DFT results

With DFT-PBEsol, we obtain for TaNbV4 [F-43m] a bulk modulus of 206 GPa.
With DFT-r2SCAN, we obtain for MgRhAs [P-62m] a plasma frequency of 4.08 eV, a rms Fermi velocity of 5.76 ×10⁵ m/s, a resistivity times mean free path of 20.0 ×10⁻¹⁶ Ω m², a lowest plasma frequency of 1.54 eV, a highest plasma frequency of 6.72 eV and a resistivity times mean free path along best axis of 7.85 ×10⁻¹⁶ Ω m².
With PBEsol+D3(BJ), we obtain for AgBC4PN3 [R3m] a hole mass (harmonic mean over directions) of 2.305 m_e.
With r2SCAN+rVV10, we obtain for CsCuCm2S4 [Cmcm] a field gradient Vzz (Cs) of -5.29 ×10²¹ V/m², a field gradient's asymmetry (Cs) of 0.74, a quadrupole coupling size (Cs) of 0.439 MHz, a highest NQR line (Cs) of 0.089 MHz, a field gradient Vzz (Cu) of -2.73 ×10²¹ V/m² and a field gradient's asymmetry (Cu) of 0.35.
Calculations on Nb5Mo4Zn [P4/mmm] with DFT-r2SCAN (remark: metallic, and in good metals electrons carry most of the heat) yield a bulk over shear modulus of 2.78, a longitudinal sound speed of 5.79 km/s, a transverse sound speed of 2.86 km/s, a mean sound speed of 3.21 km/s, a Debye temperature of 375 K and a minimum lattice thermal conductivity of 0.99 W/(m K).
With r2SCAN+rVV10, we obtain for CaCdF4 [I41/amd] a density of 4.84 g/cm³, an energy above competing phases of 3 meV/atom and a cohesive energy of 4.59 eV/atom.
Calculations on Ge [P43212] (+0.5% biaxial strain in the (001) plane) with GFN1-xTB (tight binding) yield a mean electron effective mass of 0.10 electron masses. Measurements on unstrained Ge (Fd-3m) find an electron mass of 0.082 m_e (light electrons (smaller of two masses)).
With DFT-r2SCAN, we obtain for Al3BC3 [P63cm] a mean on site force constant (Al) of 255 N/m, a mean on site force constant (B) of 452 N/m and a mean on site force constant (C) of 374 N/m.
Calculations on Os(0001) deposited on AlF3(01−12) (rhombohedral trifluoride type) with r2SCAN+rVV10 (remark: this method failed a lab check: a work of adhesion's change between two substrates) yield a work of separation of 0.560 J/m², a work of adhesion (at most twice the metal's surface energy) of 0.563 J/m² and a contact angle of 148 degrees.
With DFT-HSE06, we obtain for Na2ZnSnSe4 [I-42m] (at 2 GPa) a volume of 22.9 Å³ per atom.
With DFT-HSE06, we obtain for Na6CdBr6Cl2 [Fm-3m] a theoretical least direct gap of 4.58 eV and a theoretical band gap with spin-orbit coupling of 4.55 eV.
Calculations on RbVO2(SO4)·3H2O [P21] with DFT-r2SCAN (remark: signs depend on the cell's orientation) yield a piezoelectric strain coefficient (d14) of 2.0 pC/N, a piezoelectric strain coefficient (d16) of -8.6 pC/N, a piezoelectric strain coefficient (d21) of 1.0 pC/N, a piezoelectric strain coefficient (d22) of -2.5 pC/N, a piezoelectric strain coefficient (d23) of -4.3 pC/N and a piezoelectric strain coefficient (d25) of 4.3 pC/N.
With DFT-r2SCAN, we obtain for CaY2SnO6 [R3] an electronic permittivity of 3.76, an ionic permittivity of 8.89, a refractive index of 1.94, a birefringence of 0.051, a reflectance below the gap of 0.102 and an electronic polarisability of 15.9 Å³ per formula unit.
With DFT-r2SCAN, we obtain for Li2SO4·H2O [P21] a shear modulus of 20.1 GPa, a Young's modulus of 49.4 GPa, a Poisson ratio of 0.23, a density of 2.08 g/cm³, a hydrostatic bulk modulus of 30.6 GPa and a universal anisotropy index of 0.34. When it is measured, the density is 2.06 g/cm³ (monoclinic) and the bulk modulus is 31.3 GPa (single crystal, 298 K, Reuss value from measured single-crystal elastic constants).
Calculations on LaO2 [P42/mnm] with MS1 (remark: doubtful: a missing or small moment may come from starting with too little spin, or none) yield a formation energy of -2.64 eV per atom.
Calculations on the N–vacancy complex (N_{O}–V_{Zn}) in InGaZnO4 [P2/m] (an ordered alloy) with DFT-HSE06 (remark: N_O–v_Zn(+2) can rearrange into a lower defect; the host may rearrange around N_O–v_Zn(+2); N_O–v_Zn can rearrange into a lower defect) yield a net spin moment (charge +2) of 1 μB.